Simulation summary

Compound  Space group  Method  L* (CIELAB colour)  Color coordinate a*  Yellowness (b*)  Colour coordinate C* (CIELAB)
ordered LaIn1.5Ga0.5  Fmmm  r2SCAN  72  4  -3  6
Sc8RuIr2  C2/m  r2SCAN  75  0.00  4  4
BaMg2Ir2  I4/mmm  r2SCAN  79  -2  2  3
CuAl  P6/mmm  r2SCAN  79  4  3  5
NbNi4As2  P42/mnm  r2SCAN  76  0.00  3  3
ScZrRhZn  P4mm  r2SCAN  78  -2  8  8
LaPd3Pt2  P6/mmm  r2SCAN  83  0.00  3  3
SrCa2Mg  P4/mmm  r2SCAN  87  0.00  14  14
Mg5NiAg2  Pbam  r2SCAN  90  0.00  2  2
Sr5Ga5Si  P-6m2  r2SCAN  78  1  -1  2
Sc6Ru7Ga16  Fm-3m  r2SCAN  77  -2  14  14
Fe2NiGa  I4/mmm  r2SCAN  80  1  6  6
Mg3Ag7Zn2  I4/mmm  r2SCAN  86  5  0.00  5
YNi4Cu8  I4/mmm  r2SCAN  81  0.00  1  1
LaPdZn4  Pmma  r2SCAN  82  -1  4  4
CoNi2Pt  Pmm2  r2SCAN  86  1  1  1